{"formula": "C10H22N4S2", "sg": "P21/c", "xc": "r2SCAN+rVV10", "effective electron mass at 16° to the [101̄] direction [mₑ]": 3.9, "conduction-band effective mass along b [mₑ]": 6.0, "effective electron mass at 3° to the [101] direction [mₑ]": 9.3}
{"formula": "Fe1 Mo1 V4", "sg": "P4/mmm", "case": "(100)-oriented surface, terminated by a half layer of V₂Fe, with V₂Mo beneath", "xc": "r2SCAN meta-GGA", "work function [eV]": 3.61}
{"formula": "columbite CaNb₂O₆(100) on top of tetragonal Ba₃SiO₅(110)", "xc": "r2SCAN+rVV10 with HSE06 band edges", "VBO (CaNb₂O₆ relative to Ba₃SiO₅) [eV]": -0.99, "CBO (CaNb₂O₆ relative to Ba₃SiO₅) [eV]": -0.65}
{"formula": "Ni1 V1", "sg": "P4/nmm", "xc": "HSE06 hybrid DFT", "theoretical band-gap energy [eV]": 0.00}